We ran DFT-r2SCAN on Lu1 Ni1 Ru1 (space group Imma) and found that its unit cell volume (12 atoms) is 188.4 Å³.
We ran DFT-r2SCAN on P2 Rh2 Y1 (space group I4/mmm) and found that its unit cell volume (Z = 2) is 154.3 Å³.
We ran DFT-PBE on Nb1 Re1 Si4 (space group C2/m) and found that its unit cell volume (Z = 2) is 166.8 Å³.
We ran DFT-PBEsol on Y5Cu4Ga (space group P4/mmm) and found that its unit cell volume (10 atoms) is 204.5 Å³.
When Au1 Se1 (space group C2/m) is calculated with DFT-PBE, the unit cell volume (Z = 4) is 226.4 Å³.
We ran DFT-r2SCAN on As1 O5 Ta1 (space group C2) and found that its unit cell volume (28 atoms) is 422.5 Å³ and its volume per atom is 15.09 Å³.
When O7 Si1 Ta2 (space group C2) is calculated with r2SCAN+rVV10, the unit cell volume (Z = 16) is 1930 Å³ and the volume per atom is 12.06 Å³.
When Cd1 Cu2 Sn1 Te4 (space group I$\bar{4}$) is calculated with r2SCAN+rVV10, the unit cell volume (Z = 2) is 475.2 Å³ and the volume per atom is 29.70 Å³.